Calculations on ZrSnW2N6 [C2/c, No. 15] with r²SCAN+rVV10 yield a computed minimum vertical gap between the valence and conduction bands of 1.75 eV.
With hybrid DFT (HSE06), we obtain for SrNbON [P63mc, No. 186] a computed minimum vertical gap between the valence and conduction bands of 1.66 eV and a computed band gap with SOC of 0.65 eV.
With hybrid DFT (HSE06), we obtain for cubic chromium nitride a computed minimum vertical gap between the valence and conduction bands of 1.87 eV.
With hybrid DFT (HSE06), we obtain for Na3NbS4 [Fdd2] a computed minimum vertical gap between the valence and conduction bands of 3.19 eV and a computed band gap with SOC of 3.19 eV.